DFT results

When MgAg2GeTe4 (Fmm2) is calculated with r2SCAN meta-GGA, the conventional cell volume is 1022 Å³ and the number of atoms in the cell is 32.